Computed values

compound	space group	method	result
Si6GeSn5	P3m1	r2SCAN	cell volume V 314.2 Å³; number of formula units Z 1
BaV(SO4)2	R-3	r²SCAN+U	unit cell volume (hexagonal axes) 466.6 Å³; number of formula units Z 3
CsK3Pb4O6	R3	PBEsol	cell volume V (hexagonal axes) 955.3 Å³; number of atoms in the cell 42
BaMgF2Br2	Cm	PBE	cell volume (24 atoms) 581.8 Å³
Li2Sn2BrCl5	P1	HSE06	unit cell volume (10 atoms) 272.2 Å³
MnZn12	Im-3	PET-OMat-S (machine-learned potential)	unit cell volume 398.3 Å³; number of atoms in the cell 26
LaSb2O4Cl	P4/mmm	r2SCAN	cell volume V (8 atoms) 133.2 Å³
BaInAlO4	I4mm	SCAN+rVV10	unit cell volume 181.3 Å³; number of formula units Z 2